Crystal & Symmetry & Theory & Result \\
\hline
AuCuGaAl & F-43m & LDA & E_f -0.1 eV atom⁻¹ \\
ZrSi₂O₆ & C2/c & HSE06 & theoretical minimum direct energy gap 6.88 eV; theoretical E_g^SOC 6.79 eV \\
MgAgInTe₃ & Cm & optPBE-vdW & shear modulus (VRH average) 11.56 GPa; VRH-averaged elastic modulus E 31.21 GPa; polycrystalline Poisson's ratio ν (Hill average) 0.350; v_L (polycrystal) 3.183 km s⁻¹; speed of sound (shear waves, polycrystal) 1.528 km s⁻¹ \\
Ta₅Mo₄Rh & P4/mmm & r²SCAN & width of the hyperbolic region 0.00 eV; average imaginary part of the interband relative permittivity (800–2500 nm) 58 \\